We ran r²SCAN+rVV10 on C8H7N3 (P21/c) and found that its per-atom electron population of the occupied C(2p) states is 2.8, its band center ε_2p − E_VBM of occupied C states is -4.54 eV, its per-atom electron population of the occupied H(1s) states is 0.7, its band center ε_1s − E_VBM of occupied H states is -6.01 eV, its per-atom electron population of the occupied N(2p) states is 3.4 and its band center ε_2p − E_VBM of occupied N states is -3.93 eV. We ran r²SCAN shifted to the HSE06 gap on TmErLi2S4 (P2/m) and found that its refractive index at 589 nm normal to the bc plane is 2.35, its refractive index along the b axis at 589 nm is 2.47 and its refractive index along the c axis at 589 nm is 2.47. When Ce2Tl3LiSe6 (C2/m) is calculated with r²SCAN+rVV10, the per-atom electron population of the occupied Tl(6s) states is 1.9, the band center ε_6s − E_VBM of occupied Tl states is -4.24 eV, the per-atom electron population of the occupied Tl(6p) states is 1.0, the per-atom electron population of the occupied Ce(5d) states is 2.2, the per-atom electron population of the occupied Ce(4f) states is 1.0 and the band center ε_4f − E_VBM of occupied Ce states is -0.96 eV. When Pd4Ti3 (R-3) is calculated with DFT-r2SCAN, the ⟨ε2^inter⟩ (800–2500 nm) is 43. We ran r²SCAN+rVV10 on C9H9CrNO7 (Cc) and found that its ⟨V_Bader⟩(N) is 11.5 Å^3, its ⟨V_Bader⟩(H) is 5.9 Å^3, its ⟨V_Bader⟩(Cr) is 8.1 Å^3, its ⟨V_Bader⟩(C) is 9.2 Å^3 and its ⟨V_Bader⟩(O) is 18.3 Å^3. When RhNiAg4 (Pmmm) (on the lattice of RhPdAg4) is calculated with SevenNet-0 (machine-learned potential), the frequency of the lowest Γ-point optical mode (negative values denote imaginary frequencies) is 25.08 cm^-1. When n-type carriers in hexagonal barium hydride is calculated with r²SCAN+SOC, the highest power factor normalised by the relaxation time at 300 K is 11 ×10¹⁰ W/(m K² s), the highest power factor normalised by the relaxation time at 600 K is 32 ×10¹⁰ W/(m K² s) and the highest power factor normalised by the relaxation time at 900 K is 57 ×10¹⁰ W/(m K² s). We ran r²SCAN+rVV10 with HSE06 band edges on the zinc fluoride (100)/rubidium chloride (100) heterojunction and found that its valence band discontinuity ΔEv (positive if higher in ZnF2) is -0.975 eV and its conduction band discontinuity ΔEc (positive if higher in ZnF2) is -1.11 eV. We ran DFT-r2SCAN on AuPtTi6 (Pm-3) and found that its logarithmic volume derivative of the magnetic moment is 3.76 and its incompressibility K is 153 GPa. When ordered W0.5Mo0.5F3 (R-3) (temp. 600 K) is calculated with r²SCAN+U, the 50% quantile of the κL-weighted phonon frequency distribution is 51 cm^-1 and the 90% quantile of the κL-weighted phonon frequency distribution is 142 cm^-1. When ReWSe3Te (P3m1) is calculated with r²SCAN+D3(BJ), the atomic volume is 21.5 Å³ per atom. We ran DFT-r2SCAN on Sc2AgS4 (Fd-3m) and found that its volume-specific absorption cross-section σ_abs/V of a small sphere in H₂O (400–700 nm) is 3.8 μm²/μm³ and its volume-specific absorption cross-section σ_abs/V of a small sphere in H₂O (700–1350 nm) is 21 μm²/μm³. When CaCu2GeTe4 (Ama2) is calculated with DFT-r2SCAN (remark: doubtful: it includes the strain energy of another functional's geometry), the energy relative to the ordered I-42m structure is 83.83 meV per atom. When BaTeS3 (Pna21) is calculated with r²SCAN+rVV10, the pressure derivative of the band gap is -200 meV/GPa, the theoretical hydrostatic deformation potential of the gap (dE_g/dlnV) is 5.79 eV, the theoretical rate of change of the minimum vertical gap with the natural logarithm of volume is 5.79 eV and the incompressibility K is 28.9 GPa. We ran r²SCAN+rVV10 on triclinic HZO(001) on a copper(100) substrate (remark: an idealized interface; this method failed its lab check) and found that its inverse interfacial capacitance density in the static limit is 0.6 m²/F and its excess equivalent oxide thickness Δteq with ions relaxed in the field is 0.2 Å. We ran DFT-r2SCAN on ZnCaAs2 (P4/nmm) and found that its reflectance dip wavelength is 580 nm and its dip reflectance is 20 %. When Se vacancy in Mg2ZnSe2S (Cmc21) is calculated with r²SCAN with HSE06 band edges, the transition level (0/2+) above Ev is 1.99 eV, the transition level (0/2+) below Ec is 1.54 eV, the acceptor ionization energy (-/0) is 3.46 eV and the acceptor level (-/0) below Ec is 0.08 eV. When Pb6LaSr (P4/mmm) is calculated with DFT-r2SCAN, the theoretical E_gap is 0.00 eV. We ran HSEsol on Ir2Si (Pnma) and found that its density of states within about 0.4 eV of the Fermi energy is 0.339 states/eV per atom. When Sc3Se4 (R-3m) is calculated with r²SCAN+rVV10, the interband ε2 at 0.5 eV is 0.48, the interband ε2 at 0.75 eV is 11, the interband ε2 at 1 eV is 12, the interband ε2 at 1.25 eV is 3.0, the interband ε2 at 1.5 eV is 0.99 and the interband ε2 at 2 eV is 1.9. We ran DFT-HSE06 on silver gallium oxide (I-42d) and found that its high-frequency relative permittivity is 4.03, its index of refraction (n) is 2.01, its refractive index anisotropy (Δn) is 0.043, its R (below Eg) is 0.112 and its electronic contribution to the polarizability is 6.49 Å³ per formula unit. When Rh3Rb2S4 (Fmmm) is calculated with DFT-r2SCAN, the E_form is -0.83 eV atom⁻¹. We ran HSE12 on In2N (P63mc) (cell parameters taken from Sc2N) and found that its density of states within about 0.2 eV of the Fermi energy is 0.182 states/eV per atom. When terbium iron borate (R32) is calculated with r²SCAN+U (remark: 4f levels left out), the convex hull distance ΔE_hull is 19 meV per atom, the volumetric mass density is 4.66 g/cm3 and the total magnetic moment without the 4f contribution is 0.00 μB per formula unit.